{"formula": "CdGa4Sb4Se", "sg": "R3m", "xc": "r²SCAN+rVV10", "cell volume (hexagonal axes, Z = 3) [Å³]": 853.5}
{"formula": "HfTiSi2O8", "sg": "I-4m2", "xc": "PET-OMat-S (machine-learned potential)", "unit cell volume [Å³]": 252.1, "number of formula units Z": 2}
{"formula": "Rh-Sn compound RhSn3", "sg": "Cmce", "xc": "r2SCAN", "volume of the unit cell (Z = 8) [Å³]": 702.1}
{"formula": "yttrium platinum boride (YPt4B)", "sg": "P6/mmm", "xc": "r2SCAN", "volume of the conventional unit cell [Å³]": 193.3, "number of atoms in the cell": 12}
{"formula": "Mg4CePtAg2", "sg": "R-3m", "xc": "PBEsol", "unit cell volume (hexagonal axes, 24 atoms) [Å³]": 490.6}
{"formula": "hcp Re", "sg": "P63/mmc", "xc": "r2SCAN", "cell volume V [Å³]": 29.41, "number of atoms in the cell": 2, "volume per atom [Å³]": 14.70}
{"formula": "CrGe2O6", "sg": "Pmn21", "xc": "r²SCAN+U", "cell volume V [Å³]": 168.8, "number of atoms in the cell": 18, "volume per atom [Å³]": 9.380}
{"formula": "α-SnO", "sg": "P4/nmm", "xc": "optB86b-vdW", "unit cell volume [Å³]": 70.84, "number of atoms in the cell": 4, "volume per atom [Å³]": 17.71}
{"formula": "Ti3Ru3IrRh2Al3", "sg": "Imm2", "xc": "PBEsol", "unit-cell volume (24 atoms) [Å³]": 328.4, "volume per atom [Å³]": 13.68}
{"formula": "cesium cadmium bromide (CsCdBr3)", "sg": "P63/mmc", "xc": "HSEsol", "volume of the unit cell (Z = 2) [Å³]": 341.8}
{"formula": "ordered Cs0.5Rb0.5VO3", "sg": "C2/c", "xc": "r2SCAN", "unit cell volume [Å³]": 787.6, "number of atoms in the cell": 40}
{"formula": "GeIr2Se2S", "sg": "P21", "xc": "r²SCAN+rVV10", "cell volume (Z = 2) [Å³]": 205.0, "volume per atom [Å³]": 17.08}
{"formula": "calcium titanate-type MgAl2O4", "xc": "SevenNet-l3i5+D3(BJ) (machine-learned potential)", "volume of the unit cell (Z = 4) [Å³]": 240.2, "volume per atom [Å³]": 8.579}
{"formula": "InGaSSe", "sg": "P3m1", "xc": "LDA", "unit cell volume [Å³]": 96.70, "number of formula units Z": 1}
{"formula": "zirconium tantalum nitride (ZrTa2N)", "sg": "P4/nmm", "xc": "PET-OMat-S (machine-learned potential)", "cell volume V (Z = 2) [Å³]": 124.1, "volume per atom [Å³]": 15.51}
{"formula": "Y5Zr3N8", "sg": "R-3m", "xc": "LDA", "cell volume (hexagonal axes) [Å³]": 619.2, "number of formula units Z": 3}
{"formula": "Pt-Cu-Co compound PtCu2Co2", "sg": "R3m", "xc": "PET-OMat-S (machine-learned potential)", "volume of the conventional unit cell (hexagonal axes) [Å³]": 187.7, "number of formula units Z": 3}
{"formula": "cubic LuH2", "xc": "MS2", "cell volume V (12 atoms) [Å³]": 123.5}
{"formula": "yttrium magnesium oxide (Y2MgO4)", "sg": "P-3m1", "xc": "r2SCAN", "unit cell volume [Å³]": 904.4, "number of atoms in the cell": 70, "volume per atom [Å³]": 12.92}
{"formula": "cubic Laves phase NbCr2", "xc": "PET-OMAD-S (machine-learned potential)", "cell volume V [Å³]": 324.6, "number of formula units Z": 8}
{"formula": "Zr-Nb-Co compound ZrNb4Co", "sg": "P4/mmm", "xc": "r2SCAN", "volume of the conventional unit cell (Z = 1) [Å³]": 104.3}
{"formula": "Pd5SnP", "sg": "P4/mmm", "xc": "PET-OMAD-S (machine-learned potential)", "cell volume V [Å³]": 106.8, "number of formula units Z": 1, "volume per atom [Å³]": 15.25}
{"formula": "titanium nickel silicide (TiNiSi4)", "sg": "Amm2", "xc": "PBEsol", "volume of the unit cell [Å³]": 156.9, "number of atoms in the cell": 12, "volume per atom [Å³]": 13.07}
{"formula": "barium bismuth telluride (Ba2BiTe)", "sg": "I41/amd", "xc": "r²SCAN+rVV10", "unit cell volume [Å³]": 1514, "number of formula units Z": 8, "volume per atom [Å³]": 47.30}
{"formula": "nickel platinum oxide (NiPt3O8)", "sg": "P-3m1", "xc": "r²SCAN+rVV10", "unit cell volume [Å³]": 132.3, "number of formula units Z": 1}
{"formula": "sodium calcium tin oxide (Na2CaSnO4)", "sg": "C2/m", "xc": "PET-OMAD-S (machine-learned potential)", "conventional cell volume [Å³]": 204.0, "number of formula units Z": 2, "volume per atom [Å³]": 12.75}
{"formula": "rubidium platinum oxide (Rb4PtO4)", "sg": "I4/m", "xc": "r2SCAN", "unit cell volume (Z = 2) [Å³]": 372.4}
{"formula": "YAlSe3", "sg": "Imma", "xc": "PET-OMat-S+D3(BJ) (machine-learned potential)", "volume of the unit cell (Z = 4) [Å³]": 457.4}
{"formula": "nickel silicide (NiSi)", "sg": "C2/m", "xc": "CHGNet 0.3.0 (machine-learned potential)", "cell volume V [Å³]": 102.5, "number of formula units Z": 4}
{"formula": "Cs-Rb-Au-Cd compound CsRbAu2Cd", "sg": "Imm2", "xc": "r2SCAN", "volume of the unit cell [Å³]": 325.7, "number of formula units Z": 2, "volume per atom [Å³]": 32.57}
{"formula": "CdZnSeTe", "sg": "P3m1", "xc": "MACE-MPA-0 (machine-learned potential)", "volume of the conventional unit cell [Å³]": 119.6, "number of formula units Z": 1}
{"formula": "thulium palladium platinum phosphide (Tm2PdPtP2)", "sg": "P-4m2", "xc": "PBEsol", "volume of the unit cell (Z = 1) [Å³]": 117.6, "volume per atom [Å³]": 19.60}